Computed values

Task: estimate the Boltzmann equation in PET-MAD, on a structure that the potential relaxed and DFT didn't result for monoclinic Cs$_{3}$ScB$_{2}$O$_{6}$ (P2$_{1}$/c, monoclinic) (temperature: 300).
Answer: MLIP-BTE fraction of phonon thermal conductivity arising from intermode tunneling at 300 K 35.05 %, relative weight of the four-phonon channel in the scattering of phonons that carry heat, from MLIP-based Boltzmann transport at 300 K 12.0 %, κ-weighted median phonon MFP (MLIP, BTE, 300 K) 9.7 nm, MLIP lattice thermal conductivity in the a direction at 300 K from the phonon BTE 0.75 W m⁻¹ K⁻¹, MLIP-based phonon thermal conductivity in the b direction at 300 K from Boltzmann transport theory 0.73 W m⁻¹ K⁻¹ and κ$_{L}$ along c at 300 K (MLIP-BTE) 0.50 W m⁻¹ K⁻¹

Q: What does Boltzmann equation in PET-MAD, on a structure that the potential relaxed and DFT didn't give for tetragonal Cu$_{4}$TiTe$_{2}$Se$_{2}$ (P-4m2, tetragonal) (temperature: 300)?
A: The MLIP-BTE fraction of phonon thermal conductivity arising from intermode tunneling at 300 K is 5.01 %, the relative weight of the four-phonon channel in the scattering of phonons that carry heat, from MLIP-based Boltzmann transport at 300 K is 12.0 %, the κ-weighted median phonon MFP (MLIP, BTE, 300 K) is 64.9 nm, the MLIP lattice thermal conductivity in the a direction at 300 K from the phonon BTE is 2.71 W m⁻¹ K⁻¹, the MLIP-based phonon thermal conductivity in the b direction at 300 K from Boltzmann transport theory is 2.71 W m⁻¹ K⁻¹ and the κ$_{L}$ along c at 300 K (MLIP-BTE) is 2.62 W m⁻¹ K⁻¹.

Task: estimate the Boltzmann equation in PET-OMat, on a structure that the potential relaxed and DFT didn't result for monoclinic PbCu$_{2}$O$_{2}$ (C2/c, monoclinic) (temperature: 300).
Answer: MLIP-BTE fraction of phonon thermal conductivity arising from intermode tunneling at 300 K 6.59 %, relative weight of the four-phonon channel in the scattering of phonons that carry heat, from MLIP-based Boltzmann transport at 300 K 21.5 %, κ-weighted median phonon MFP (MLIP, BTE, 300 K) 17.7 nm, MLIP lattice thermal conductivity in the a direction at 300 K from the phonon BTE 2.15 W m⁻¹ K⁻¹, MLIP-based phonon thermal conductivity in the b direction at 300 K from Boltzmann transport theory 2.18 W m⁻¹ K⁻¹ and κ$_{L}$ along c at 300 K (MLIP-BTE) 2.22 W m⁻¹ K⁻¹

Task: estimate the Boltzmann equation in PET-OMat, on a structure that the potential relaxed and DFT didn't result for CuHgO2 (I41/a) (temperature: 300).
Answer: MLIP-BTE fraction of phonon thermal conductivity arising from intermode tunneling at 300 K 6.42 %, relative weight of the four-phonon channel in the scattering of phonons that carry heat, from MLIP-based Boltzmann transport at 300 K 8.8 %, κ-weighted median phonon MFP (MLIP, BTE, 300 K) 20.5 nm, MLIP lattice thermal conductivity in the a direction at 300 K from the phonon BTE 4.28 W m⁻¹ K⁻¹, MLIP-based phonon thermal conductivity in the b direction at 300 K from Boltzmann transport theory 4.28 W m⁻¹ K⁻¹ and κ$_{L}$ along c at 300 K (MLIP-BTE) 3.46 W m⁻¹ K⁻¹

Q: What does Boltzmann equation in PET-MAD, on a structure that the potential relaxed and DFT didn't give for Be5PoTe4 (I-4) (temperature: 300)?
A: The MLIP-BTE fraction of phonon thermal conductivity arising from intermode tunneling at 300 K is 0.30 %, the relative weight of the four-phonon channel in the scattering of phonons that carry heat, from MLIP-based Boltzmann transport at 300 K is 10.3 %, the κ-weighted median phonon MFP (MLIP, BTE, 300 K) is 252.2 nm, the MLIP lattice thermal conductivity in the a direction at 300 K from the phonon BTE is 33.64 W m⁻¹ K⁻¹, the MLIP-based phonon thermal conductivity in the b direction at 300 K from Boltzmann transport theory is 33.64 W m⁻¹ K⁻¹ and the κ$_{L}$ along c at 300 K (MLIP-BTE) is 32.57 W m⁻¹ K⁻¹.